When Sc2GaTe (space group Cmcm) is calculated with r²SCAN, the shortest Ga–Ga bond length is 2.62 Å, the shortest Sc–Ga bond length is 2.76 Å and the shortest Sc–Te bond length is 2.92 Å.
When Na2PrErTe4 (space group P2/m) is calculated with r2SCAN+rVV10 (remark: 4f levels left out), the E_above_hull is 7 meV/atom, the mass density is 5.62 g/cm³ and the formation energy with SOC is -1.543 eV atom⁻¹.